Calculations on Rb<sub>2</sub>TeS [Pnma] with r2SCAN+rVV10 yield a Te–S nearest-neighbor distance of 2.56 Å and a Rb–S nearest-neighbor distance of 3.29 Å.
With DFT-r2SCAN, we obtain for orthorhombic gadolinium disilicate [Pnma] (at 600 K) a phonon thermal conductivity along the a axis of 2.2 W/m·K, a κ<sub>lat</sub> (b axis) of 2.9 W/m·K and a c-axis phonon thermal conductivity k<sub>ph</sub> of 2.5 W/m·K.